DFT results

* monoclinic WGeAs (C2/m): r2SCAN ρλ figure of merit along the worst transport axis 141 ×10⁻¹⁶ Ω m²